{"formula": "Sr4Bi2Te", "sg": "No. 122", "case": "carriers: both", "xc": "DFT-HSE06", "hole Fermi surface complexity factor (HSE06)": 0.8, "assured hole complexity factor calculated with the HSE06 hybrid functional": 0.8, "min[E_VB1(k) − E_VB2(k)] for the top two valence bands near the VBM (HSE06) [eV]": 0.11, "HSE06 density-of-states mass max(m_de, m_dh) [m0]": 0.24}
{"formula": "monoclinic hafnium dioxide", "sg": "No. 14", "xc": "DFT-HSE06", "hole Fermi surface complexity factor (HSE06)": 1.7, "minimum effective mass of holes over all directions at the HSE06 level [m0]": 1.56, "maximum effective mass of holes over all directions with the HSE06 hybrid functional [m0]": 14.21, "min[E_VB1(k) − E_VB2(k)] for the top two valence bands near the VBM (HSE06) [eV]": 0.17, "assured hole complexity factor calculated with the HSE06 hybrid functional": 1.5, "assured m*_DOS,h (HSE06) [m0]": 2.81}
{"formula": "Cd2ZnO3", "sg": "Imm2", "xc": "DFT-HSE06", "hole Fermi surface complexity factor (HSE06)": 1.6, "minimum effective mass of holes over all directions at the HSE06 level [m0]": 1.37, "maximum effective mass of holes over all directions with the HSE06 hybrid functional [m0]": 2.08, "min[E_VB1(k) − E_VB2(k)] for the top two valence bands near the VBM (HSE06) [eV]": 0.01, "assured hole complexity factor calculated with the HSE06 hybrid functional": 1.6, "assured m*_DOS,h (HSE06) [m0]": 2.25}
{"formula": "Ca5Ga2As6", "sg": "No. 55", "xc": "DFT-HSE06", "hole Fermi surface complexity factor (HSE06)": 5.7, "minimum effective mass of holes over all directions at the HSE06 level [m0]": 0.19, "maximum effective mass of holes over all directions with the HSE06 hybrid functional [m0]": 7.69, "min[E_VB1(k) − E_VB2(k)] for the top two valence bands near the VBM (HSE06) [eV]": 0.00, "assured hole complexity factor calculated with the HSE06 hybrid functional": 5.7, "assured m*_DOS,h (HSE06) [m0]": 1.57}